Simulation summary

r2SCAN shifted to the HSE06 gap run on Cu6GaO8Cl (space group Fm-3m) finished: absorption coefficient at 589 nm from direct transitions = 15 per μm, maximum theoretical PV efficiency for a 0.5-micrometer-thick absorber (direct absorption only) = 19.2 %
r2SCAN shifted to the HSE06 gap run on Ca2AuP (space group Fm-3m) finished: absorption coefficient at 589 nm from direct transitions = 39 per μm, maximum theoretical PV efficiency for a 0.5-micrometer-thick absorber (direct absorption only) = 19.9 %
r2SCAN+rVV10 shifted to the HSE06 gap run on Ba₄SiP₄ (space group P4̄3n) finished: absorption coefficient at 589 nm from direct transitions = 12 per μm, maximum theoretical PV efficiency for a 0.5-micrometer-thick absorber (direct absorption only) = 26.8 %
r2SCAN+rVV10 shifted to the HSE06 gap run on SrCaAgBi (space group F4̄3m) finished: absorption coefficient at 589 nm from direct transitions = 38 per μm, maximum theoretical PV efficiency for a 0.5-micrometer-thick absorber (direct absorption only) = 0.6 %